First-principles data

HSE06 with spin–orbit coupling predicts that p-type conduction in PdLaAs [P6_3/mmc, no. 194] has a highest power factor over relaxation time (600 K) of 5.9 ×10¹⁰ W/(m K² s) and a highest power factor over relaxation time (900 K) of 11 ×10¹⁰ W/(m K² s).
r2SCAN with spin–orbit coupling predicts that p-type conduction in CuYS2 [Pnma, no. 62] has a highest power factor over relaxation time (300 K) of 11 ×10¹⁰ W/(m K² s), a highest power factor over relaxation time (600 K) of 26 ×10¹⁰ W/(m K² s) and a highest power factor over relaxation time (900 K) of 37 ×10¹⁰ W/(m K² s).
r2SCAN with spin–orbit coupling predicts that p-type conduction in Al4BaS7 [Pmn2_1, no. 31] has a highest power factor over relaxation time (300 K) of 6.8 ×10¹⁰ W/(m K² s), a highest power factor over relaxation time (600 K) of 10 ×10¹⁰ W/(m K² s) and a highest power factor over relaxation time (900 K) of 11 ×10¹⁰ W/(m K² s).
HSE06 with spin–orbit coupling gives p-type conduction in SnS [Cmc2_1, no. 36] a highest power factor over relaxation time (with a coefficient of at least 100 microvolt per K, 300 K) of 6.0 ×10¹⁰ W/(m K² s) and a highest power factor over relaxation time (with a coefficient of at least 100 microvolt per K, 600 K) of 32 ×10¹⁰ W/(m K² s).
r2SCAN with spin–orbit coupling predicts that electrons as charge carriers in RhSeF [P3m1, no. 156] (remark: The undoped crystal's own electrons and holes change the coefficient by 10 μV/K or more up to 10¹⁸ per cm³ at 900 K, and the second set's often at heavier doping and lower temperature too. Those values hang on the gap, and on giving electrons and holes the same relaxation time. r2SCAN usually makes a gap too narrow. HSE06 gives these bands a gap of 1.67 eV) has a highest power factor over relaxation time (300 K) of 11 ×10¹⁰ W/(m K² s), a highest power factor over relaxation time (600 K) of 44 ×10¹⁰ W/(m K² s) and a highest power factor over relaxation time (900 K) of 80 ×10¹⁰ W/(m K² s).
r2SCAN with spin–orbit coupling gives p-type conduction in Ta6BaO16 [Amm2, no. 38] a highest power factor over relaxation time (300 K) of 7.0 ×10¹⁰ W/(m K² s), a highest power factor over relaxation time (600 K) of 13 ×10¹⁰ W/(m K² s) and a highest power factor over relaxation time (900 K) of 22 ×10¹⁰ W/(m K² s).
r2SCAN with spin–orbit coupling gives holes in Sr2PdF6 [Cmce] (remark: The holes are so heavy that they may hop rather than move in bands, which the calculation assumes) a highest power factor over relaxation time (300 K) of 2.0 ×10¹⁰ W/(m K² s), a highest power factor over relaxation time (600 K) of 1.0 ×10¹⁰ W/(m K² s) and a highest power factor over relaxation time (900 K) of 0.71 ×10¹⁰ W/(m K² s).
r2SCAN with spin–orbit coupling gives p-type conduction in cubic In2Ge2O7 a highest power factor over relaxation time (300 K) of 28 ×10¹⁰ W/(m K² s), a highest power factor over relaxation time (600 K) of 34 ×10¹⁰ W/(m K² s) and a highest power factor over relaxation time (900 K) of 33 ×10¹⁰ W/(m K² s).